Computed values

CsYGeI6 (P312, trigonal) by r²SCAN+rVV10 shifted to the HSE06 gap → zero-frequency electronic refractive index 2.06, ε_inf 4.24, real part of the complex refractive index at 589 nm 2.18, birefringence in the long-wavelength limit 0.057, refractive-index anisotropy at 589 nm 0.088, ν_d 11
baddeleyite-type NbON (P21/c), O on N's site by HSE06 → (+/0) CTL above the VBM 2.74 eV, donor ionization energy (+/0) 0.02 eV
TaAs (P-62m) by r2SCAN → wavenumber of the lowest-lying optical phonon at the Brillouin zone centre (negative if imaginary) 32.21 1/cm
Mg5Ta4O15 (P1, triclinic) by r2SCAN → formation energy from the elements -3.1 eV atom⁻¹